Simulation summary

Mg3Au2Zn (Cmmm) by PBEsol → unit cell volume 206.3 Å³, number of atoms in the cell 12, volume per atom 17.19 Å³